{"compound": "L12 VRh3", "method": "DFT (PBEsol)", "volume of the conventional unit cell [Å³]": 52.95, "number of formula units Z": 1}
{"compound": "Hf3NiIr2Cu3Al3", "space_group": "Imm2", "method": "HSE06 hybrid DFT", "unit-cell volume [Å³]": 360.1, "number of formula units Z": 2}